First-principles data

PBEsol run on LuCuP2 (space group P4/nmm) finished: volume of the conventional unit cell = 123.8 Å³, number of formula units Z = 2
r2SCAN run on double perovskite Ba2LuTaO6 finished: unit cell volume (40 atoms) = 589.6 Å³, volume per atom = 14.74 Å³